| compound | symmetry | theory | result |
|---|---|---|---|
| LaNi3 | R-3m | DFT (r2SCAN) | states at the Fermi level per eV per atom of its element (La 5d) 0.39; states at the Fermi level per eV per atom of its element (La 4f) 0.044; states at the Fermi level per eV per atom of its element (Ni 3d) 0.99 |
| La₄IrAsTe₂ | P2/m, No. 10 | r²SCAN+rVV10 | states at the Fermi level per eV per atom of its element (La 5d) 0.81; states at the Fermi level per eV per atom of its element (La 4f) 0.074; states at the Fermi level per eV per atom of its element (Ir 5d) 0.16; states at the Fermi level per eV per atom of its element (As 4s) 0.002; states at the Fermi level per eV per atom of its element (As 4p) 0.094; states at the Fermi level per eV per atom of its element (Te 5s) 0.009 |
| Mg₅In₂Sn₂ intermetallic | C2/m, No. 12 | DFT (r2SCAN) | states at the Fermi level per eV per atom of its element (In 5s) 0.12; states at the Fermi level per eV per atom of its element (In 5p) 0.48; states at the Fermi level per eV per atom of its element (Sn 5s) 0.049; states at the Fermi level per eV per atom of its element (Sn 5p) 0.43 |
| Ba₂RhPdBi₄ intermetallic | Amm2, No. 38 | r²SCAN+rVV10 | states at the Fermi level per eV per atom of its element (Ba 5d) 0.27; states at the Fermi level per eV per atom of its element (Rh 4d) 0.55; states at the Fermi level per eV per atom of its element (Pd 4d) 0.22; states at the Fermi level per eV per atom of its element (Bi 6s) 0.030; states at the Fermi level per eV per atom of its element (Bi 6p) 0.38 |
| ErCu₂In intermetallic | Fm3̄m, No. 225 | DFT (r2SCAN) | states at the Fermi level per eV per atom of its element (Er 5d) 0.65; states at the Fermi level per eV per atom of its element (Cu 3d) 0.084; states at the Fermi level per eV per atom of its element (In 5s) 0.016; states at the Fermi level per eV per atom of its element (In 5p) 0.31 |
| chromium rhodium silicide (Cr₅Rh₆Si) | Immm, No. 71 | DFT (r2SCAN) | states at the Fermi level per eV per atom of its element (Cr 3d) 0.71; states at the Fermi level per eV per atom of its element (Rh 4d) 0.49; states at the Fermi level per eV per atom of its element (Si 3p) 0.21 |
| calcium rhodium silicide (CaRhSi) | P2₁/c, No. 14 | DFT (r2SCAN) | states at the Fermi level per eV per atom of its element (Ca 3d) 0.19; states at the Fermi level per eV per atom of its element (Rh 4d) 0.31; states at the Fermi level per eV per atom of its element (Si 3p) 0.27 |
| DyRu₂SiC | Cmcm, No. 63 | DFT (r2SCAN) | states at the Fermi level per eV per atom of its element (Dy 5d) 0.40; states at the Fermi level per eV per atom of its element (Ru 4d) 0.68; states at the Fermi level per eV per atom of its element (Si 3p) 0.17; states at the Fermi level per eV per atom of its element (C 2p) 0.14 |
| SrIr₂Zn₃ intermetallic | P6/mmm, No. 191 | DFT (r2SCAN) | states at the Fermi level per eV per atom of its element (Sr 4d) 0.27; states at the Fermi level per eV per atom of its element (Ir 5d) 0.59; states at the Fermi level per eV per atom of its element (Zn 3d) 0.012 |
| thallium indium tin sulfide (Tl₃InSn₃S₈) | R3̄m, No. 166 | r²SCAN+rVV10 | states at the Fermi level per eV per atom of its element (S 3p) 0.42 |
| Y₆BiAs₂Te₃ | C2/m, No. 12 | r²SCAN+rVV10 | states at the Fermi level per eV per atom of its element (Y 4d) 0.56; states at the Fermi level per eV per atom of its element (Bi 6s) 0.005; states at the Fermi level per eV per atom of its element (Bi 6p) 0.097; states at the Fermi level per eV per atom of its element (As 4s) 0.003; states at the Fermi level per eV per atom of its element (As 4p) 0.042; states at the Fermi level per eV per atom of its element (Te 5s) 0.003 |
| TaGeSi | P4/nmm, No. 129 | DFT (r2SCAN) | states at the Fermi level per eV per atom of its element (Ta 5d) 0.86; states at the Fermi level per eV per atom of its element (Ge 4s) 0.016; states at the Fermi level per eV per atom of its element (Ge 4p) 0.20; states at the Fermi level per eV per atom of its element (Si 3p) 0.082 |
| La4BBrCl4 | C2/m | r²SCAN+rVV10 | states at the Fermi level per eV per atom of its element (La 5d) 0.97; states at the Fermi level per eV per atom of its element (La 4f) 0.074; states at the Fermi level per eV per atom of its element (B 2p) 0.098; states at the Fermi level per eV per atom of its element (Br 4p) 0.071; states at the Fermi level per eV per atom of its element (Cl 3p) 0.031 |
| V₃Mo₂Cr intermetallic | Cmmm, No. 65 | DFT (r2SCAN) | states at the Fermi level per eV per atom of its element (V 3d) 0.75; states at the Fermi level per eV per atom of its element (Mo 4d) 0.53; states at the Fermi level per eV per atom of its element (Cr 3d) 0.64 |
| zirconium chromium arsenide (ZrCrAs₂) | P3̄m1, No. 164 | DFT (r2SCAN) | states at the Fermi level per eV per atom of its element (Zr 4d) 0.67; states at the Fermi level per eV per atom of its element (Cr 3d) 0.46; states at the Fermi level per eV per atom of its element (As 4s) 0.014; states at the Fermi level per eV per atom of its element (As 4p) 0.14 |
| yttrium copper silicide (YCuSi₃) | P2/m, No. 10 | DFT (r2SCAN) | states at the Fermi level per eV per atom of its element (Y 4d) 0.21; states at the Fermi level per eV per atom of its element (Cu 3d) 0.045; states at the Fermi level per eV per atom of its element (Si 3p) 0.12 |